Simulation summary

Task: estimate the PBEsol+U result for MgNiO2 [P4/mmm].
Answer: static dielectric constant ε0 11.2

Q: What does PBEsol give for CsF4KO2W [Cm]?
A: The static dielectric constant ε0 is 10.7.

Task: estimate the r2SCAN result for Lu11Y5O24 [C2].
Answer: static dielectric constant ε0 12.8

Task: estimate the r²SCAN+U result for CoGaO6Te [P42nm].
Answer: static dielectric constant ε0 11.0

Q: What does r2SCAN give for Nb2O6Sn [C2/c]?
A: The static dielectric constant ε0 is 106.0.

Q: What does r²SCANh give for AlCuSTe [Cc]?
A: The static dielectric constant ε0 is 8.9.

Task: estimate the r2SCAN result for GeK2MgSSe3 [Cm].
Answer: static dielectric constant ε0 7.9

Q: What does PBEsol give for bixbyite In2O3 (under biaxial strain of +3% in the (111) plane) (remark: doubtful)?
A: The static dielectric constant ε0 is 12.5.